Simulation summary

Calculations on LiLuPdGe [F-43m] with SevenNet-0 (machine-learned potential) yield a cell volume (Z = 4) of 267.3 Å³ and a volume per atom of 16.71 Å³.